First-principles data

compound; symmetry; functional; result
RbSnBr3; Pnma; r²SCAN+rVV10; "unit cell volume 667.8 Å³; number of formula units Z 4; volume per atom 33.39 Å³"
tantalum niobium germanide TaNb4Ge3; I4/mcm; PBEsol; "unit cell volume 522.5 Å³; number of formula units Z 4"
Ti-Zr-Rh compound Ti4ZrRh; P4/mmm; HSE06; "unit cell volume (Z = 1) 103.2 Å³; volume per atom 17.21 Å³"
Cr2LaGe2C; P4/mmm; PBEsol; "cell volume V 88.78 Å³; number of atoms in the cell 6; volume per atom 14.80 Å³"
SnCs2Cl4Br2; C2/m; r²SCAN+D3(BJ); "conventional cell volume 578.0 Å³; number of atoms in the cell 18"
molybdenum platinum silicide MoPtSi; Cmmm; r2SCAN; "unit cell volume 175.6 Å³; number of atoms in the cell 12; volume per atom 14.63 Å³"
V-Re compound VRe; Pm-3m; r2SCAN; "unit cell volume 27.58 Å³; number of atoms in the cell 2"
SrBe4TcO7; P63mc; r²SCANh; "unit cell volume 230.9 Å³; number of atoms in the cell 26"